- barium indium oxide (Ba3In2O6) in I4/mmm, No. 139: r²SCAN unit cell volume (Z = 2) 383.3 Å³
- Ni2ZnSn3Pb in Cm: r²SCAN unit-cell volume 562.5 Å³, number of atoms in the cell 28
- lead metastannate (PbSnO3) in R-3, No. 148: r²SCAN volume of the unit cell (hexagonal axes) 522.6 Å³, number of formula units Z 6
- ordered Ga0.5Al0.5Sb in I-42d, No. 122: mBEEF cell volume 465.5 Å³, number of atoms in the cell 16